Simulation summary

Calculations on ZnIrTi4 (P4/mmm) with DFT (r2SCAN) yield an imaginary dielectric function ε2 (interband only) at 3 eV of 14 and an imaginary dielectric function ε2 (interband only) at 5 eV of 9.2.